Compound, Space group, Functional, Magnetic moment [μB/formula unit]
AsFe2GaO6, "R3, no. 146", PBE+U, 0.00